Within r2SCAN+U, Ni2FeO2(BO3) (Pbam) is found to have an energy above the convex hull of 0.0 meV per atom and a ρ_calc of 5.16 g/cc. In the lab, Ni2FeO2(BO3) (Pbam) shows a density of 5.19 g/cm³ (bonaccordite).